| Crystal | Symmetry | Method | Result |
|---|---|---|---|
| Fr2KCeF6 | Fm-3m | r2SCAN+U | occupation n_3p per K atom 6.0; DOS-weighted average of E − E$_{VBM}$ over occupied K 3p states -13.60 eV; occupation n_5d per Ce atom 1.0; DOS-weighted average of E − E$_{VBM}$ over occupied Ce 5d states -6.05 eV; occupation n_4f per Ce atom 1.2; DOS-weighted average of E − E$_{VBM}$ over occupied Ce 4f states -0.53 eV |
| Sr$_{2}$Pt$_{4}$Zn$_{3}$Si | P-4m2 | DFT (r2SCAN) | occupation n_5d per Pt atom 9.3; platinum 5d band centre (filled states only, Fermi level at zero) -3.34 eV; occupation n_3d per Zn atom 10; zinc 3d band centre (filled states only, Fermi level at zero) -7.29 eV; occupation n_3p per Si atom 3.1; silicon 3p band centre (filled states only, Fermi level at zero) -3.73 eV |
| tavorite LiFe(SO$_{4}$)F | - | r2SCAN+U | occupation n_3d per Fe atom 6.2; DOS-weighted average of E − E$_{VBM}$ over occupied Fe 3d states -3.25 eV; occupation n_3p per S atom 1.2; DOS-weighted average of E − E$_{VBM}$ over occupied S 3p states -8.13 eV; occupation n_2p per O atom 5.0; DOS-weighted average of E − E$_{VBM}$ over occupied O 2p states -4.86 eV |
| ordered K$_{1.5}$Na$_{0.5}$AgH$_{3}$ | P-3m1 | DFT (r2SCAN) | occupation n_3p per K atom 6.0; DOS-weighted average of E − E$_{VBM}$ over occupied K 3p states -13.54 eV; occupation n_4d per Ag atom 9.8; DOS-weighted average of E − E$_{VBM}$ over occupied Ag 4d states -3.31 eV; occupation n_1s per H atom 1.5; DOS-weighted average of E − E$_{VBM}$ over occupied H 1s states -2.04 eV |